Calculated properties

KScS₂ (#166) by HSE06 → total magnetic moment per formula unit 0.00 μB
MnRhNiGa (#216) by HSE03 → total magnetic moment per formula unit 5.11 μB
D019 MoCo₃ by PBEsol+SOC (remark: other calculations of this phase find no net moment) → total magnetic moment per formula unit 0.91 μB
trivanadium heptoxide (#11) by r²SCAN+U (remark: the magnetic order is undecided) → total magnetic moment per formula unit 1.0 μB
Li₂CaMgF₆ (#146) by r²SCAN0 → total magnetic moment per formula unit 0.00 μB
B20 manganese monosilicide (#198) by PBE → total magnetic moment per formula unit 1.0 μB
PtNi3 (R-3m) by LDA → total magnetic moment per formula unit 2.25 μB
SrLaMgAsO₆ (#146) by r2SCAN → total magnetic moment per formula unit 0.00 μB
GdCoGe₃ (#107) by r2SCAN (remark: other calculations of this phase find no net moment) → total magnetic moment per formula unit 6.96 μB
Ta₂O₅(CO₂) (#1) by r²SCAN+rVV10 → total magnetic moment per formula unit 0.00 μB
Lu₂NiMnO₆ (#14) by PBE → total magnetic moment per formula unit 0.00 μB
α-barium pentafluoroaluminate by HSE06 → total magnetic moment per formula unit 0.00 μB
LaNiGe (#109) by r2SCAN → total magnetic moment per formula unit 0.00 μB
PdGe (Pm-3m) by PBEsol → total magnetic moment per formula unit 0.00 μB
Mn₂CSb (#194) by PBEsol (remark: another spin order may be lower) → total magnetic moment per formula unit 3.99 μB
Ra₂BiCoO₆ (#139) by r²SCAN+U → total magnetic moment per formula unit 0.00 μB
aluminum orthoborate (#33) by r2SCAN → total magnetic moment per formula unit 0.00 μB
SnReS3Se (P3m1) by rev-vdW-DF2 (remark: another spin order may be lower) → total magnetic moment per formula unit 0.88 μB
Cs₂PdI₆ (#225) by r2SCAN → total magnetic moment per formula unit 0.00 μB
GdBi₁₇As₆Te₁₈ (#1) by r²SCAN+rVV10 (remark: the magnetic order is undecided) → total magnetic moment per formula unit 7.00 μB
Bi₂Hg₃S₂Cl₈ (#12) by PBE → total magnetic moment per formula unit 0.00 μB
YMnW2O8 (P2) by r²SCAN+U (remark: the magnetic order is undecided) → total magnetic moment per formula unit 4.00 μB
RuNbO₄ (#65) by HSE06 → total magnetic moment per formula unit 1.07 μB
BaCuAgVS₄ (#5) by WC (remark: another spin order may be lower) → total magnetic moment per formula unit 1.00 μB
K₂SrV₃F₁₂ (#12) by r²SCAN+U → total magnetic moment per formula unit 7.00 μB
boron monosulfide (#87) by r2SCAN → total magnetic moment per formula unit 0.00 μB
Ba₂Pb₂Al₂O₇ (#147) by r2SCAN → total magnetic moment per formula unit 0.00 μB
W3VS6Se2 (P3m1) by HSEsol (remark: another spin order may be lower) → total magnetic moment per formula unit 1.00 μB
La₁₅Pt₄₄B₁₆ (#75) by r2SCAN → total magnetic moment per formula unit 0.00 μB
Cs₂InRhTe₂Se₂ (#166) by r2SCAN → total magnetic moment per formula unit 0.00 μB
RbPr2Te3 (P-3m1) by r²SCAN+rVV10 (remark: 4f moments left out) → total magnetic moment per formula unit 0.00 μB
Hg₂TiV₂S₆ (#12) by r²SCAN+rVV10 → total magnetic moment per formula unit 2.54 μB